Calculated properties

CsScGeS₃ (P2₁/m, #11) by r²SCAN+rVV10 → EFG V_zz (Cs) -10.9 ×10²¹ V/m², asymmetry parameter of the electric field gradient at Cs 0.55, magnitude of C_Q(Cs) 0.902 MHz, highest zero-field quadrupole resonance frequency of the Cs nuclei 0.187 MHz, EFG V_zz (Sc) 0.34 ×10²¹ V/m², asymmetry parameter of the electric field gradient at Sc 0.60
Ca₃CoScO₆ (R3̄c, #167) by r²SCAN+U → EFG V_zz (Ca) 1.84 ×10²¹ V/m², asymmetry parameter of the electric field gradient at Ca 0.45, magnitude of C_Q(Ca) 1.81 MHz, highest zero-field quadrupole resonance frequency of the Ca nuclei 0.380 MHz, EFG V_zz (Co) 0.77 ×10²¹ V/m², asymmetry parameter of the electric field gradient at Co 0.00